Simulation summary

Formula; Space group; Theory; Remark; top zone-centre optical mode [cm⁻¹]
AlVW2O8; P2/c; r²SCAN+U; without LO-TO splitting; 838